DFT results

HfTi$_3$Zn$_4$ (I4/mmm) was studied in DFT (PBEsol) (remark: doubtful: the cell and its end members may not have kept one structure), where its mixing energy relative to TiZn and HfZn in the P4/mmm structure equals 21.87 meV/atom.